First-principles data

Task: estimate the r²SCAN result for YZrPt2 [P21/m].
Answer: reflectance at 450 nm 47 %, reflectance at 550 nm 46 %, reflectance at 633 nm 41 % and reflectance at 650 nm 42 %

Q: What does LDA give for a (100) slab of V5Ir [Cmmm] (8.5 Å thick film) (remark: doubtful: it includes the strain energy of another functional's geometry)?
A: The surface energy γ is 3.3 J m⁻².

Task: estimate the r²SCAN result for CaMg3GeN4 [I41/a].
Answer: bulk elastic modulus 116 GPa

Task: estimate the r²SCAN result for Hf2RhAl3 [R-3m].
Answer: reflectance at 450 nm 48 %, reflectance at 550 nm 56 %, reflectance at 633 nm 58 % and reflectance at 650 nm 59 %

Task: estimate the r²SCAN result for Y3Pd7Ge4 [C2/m].
Answer: Y 4d electron count per atom (filled states) 2.0, occupied Y 4d band center relative to the Fermi level -2.71 eV, Pd 4d electron count per atom (filled states) 9.3, occupied Pd 4d band center relative to the Fermi level -3.45 eV, Ge 4s electron count per atom (filled states) 1.4 and occupied Ge 4s band center relative to the Fermi level -9.25 eV

Q: What does r2SCAN + SOC give for conduction-band electrons in Pb4SeBr6 [Imm2]?
A: The absolute Seebeck coefficient S(T = 600 K) at doping level N = 1e+18 cm⁻³ is -568 μV/K, the absolute Seebeck coefficient S(T = 600 K) at doping level N = 1e+19 cm⁻³ is -372 μV/K and the absolute Seebeck coefficient S(T = 600 K) at doping level N = 1e+21 cm⁻³ is -56 μV/K.

Task: estimate the r2SCAN+rVV10 result for Ag2AlTe3 [Cc] (remark: metallic, and in good metals electrons carry most of the heat).
Answer: Pugh's ratio B/G 6.30, longitudinal sound velocity 3.24 km s⁻¹, sound velocity v_T (shear mode) 1.17 km s⁻¹, Debye sound velocity v_D 1.33 km s⁻¹, characteristic Debye temperature Θ 127 K and minimum lattice thermal conductivity κ_min 0.32 W/m-K

Q: What does r²SCAN give for Cs2SrV2O7 [C2/c]?
A: The VB1–VB2 splitting is 0.00 eV.

Q: What does r²SCAN give for Pd2AgAu [P4/mmm]?
A: The abs. cross section per particle volume (small sphere in water, 400–700 nm) is 20 μm²/μm³ and the abs. cross section per particle volume (small sphere in water, 700–1350 nm) is 5.4 μm²/μm³.

Task: estimate the HSE06 + SOC result for an InGaP (37.5% In)/AlGaAs (93.75% Al) heterostructure, (001) orientation, at the in-plane lattice constant of GaAs.
Answer: conduction band step from In0.375Ga0.625P to Al0.9375Ga0.0625As -0.071 eV, valence band step from Al0.9375Ga0.0625As to In0.375Ga0.625P 0.088 eV, computed E_g(In0.375Ga0.625P) 1.951 eV and computed E_g(Al0.9375Ga0.0625As) 1.968 eV

Q: What does r2SCAN with HSE06 band edges give for a largely disordered HfLa gate on a-ZrO2, with 2 interfacial O atoms per nm² (remark: a learned potential made the glass; doubtful)?
A: The Schottky barrier height for holes is 4.429 eV.

Q: What does r2SCAN+rVV10 give for Ba2PbAsP [P21/m]?
A: The phosphorus electric field gradient (V_zz) is 7.17 ×10²¹ V/m² and the electric field gradient asymmetry η at the phosphorus nucleus is 0.12.

Task: estimate the GGA-PBEsol result for BaSrAuZn [R3m].
Answer: volume per atom 35 Å^3/atom

Task: estimate the HSE06 + SOC result for PbS [Cmcm].
Answer: relaxation-time-normalized electrical conductivity of the undoped crystal at 600 K 2.8e-05 ×10¹⁸ per Ω m s and relaxation-time-normalized electrical conductivity of the undoped crystal at 900 K 0.0043 ×10¹⁸ per Ω m s

Q: What does r²SCAN give for Mg2RhAl [P63/mmc]?
A: The ΔE_f is -0.5 eV atom⁻¹.

Task: estimate the GGA-PBEsol result for TiRhAu [C2/c].
Answer: lowest Γ-point phonon frequency excluding acoustic modes (imaginary reported as negative) 73.04 cm^-1

Q: What does r2SCAN's bands fitted to HSE06's (with spin-orbit coupling) give for CuGaTeS [Cc] (temperature: 600, bands: hse06, carriers: electrons, doping: 19)?
A: The band-gap energy of the bands employed, from HSE06 with spin-orbit coupling (SOC) is 1.62 eV.

Q: What does r²SCAN give for Ga2In5As2Sb5 [R3m]?
A: The computed E_gap is 0.0 eV.

Q: What does GGA-PBEsol give for rutile VO2 [P42/mnm] (spins up-down-up-down)?
A: The average nearest-neighbor distance ⟨d_NN⟩ is 1.907 Å.

Q: What does rev-vdW-DF2 give for an Al dopant on a Cd site (Al(Cd)) (next to 4 Te) in Cd3Hg2STe4 [P1] (sublattice concentration 1/9)?
A: The computed highest occupied to lowest unoccupied eigenvalue gap is 0.000 eV.

Q: What does r2SCAN+rVV10 give for a (01-12) slab of Sb3SiSe6 [R3]?
A: The surface energy γ is 0.1 J m⁻².

Q: What does r²SCAN give for RbFeIrAs2 [I-4m2]?
A: The ΔE_f is -0.4 eV atom⁻¹.

Task: estimate the r²SCAN result for Na3UNp2S6 [C2/m].
Answer: formation energy relative to the convex hull 1 meV per atom, atomization energy per atom 4.80 eV atom⁻¹, calculated density 5.59 g/cc and formation energy with SOC -1.803 eV atom⁻¹

Q: What does r2SCAN+rVV10 give for Yb(O2)F2 [C2/m]?
A: The DOS effective mass m_d* of the conduction band is 11 m0, the CB effective density of states at 300 K is 8.7e+20 cm⁻³, the energy separation to the next conduction band of the same spin is 0.59 eV, the valence-band hole effective mass is 5.2 m0, the m_dh* is 6.4 m0 and the effective valence band density of states (300 K) is 4.1e+20 cm⁻³.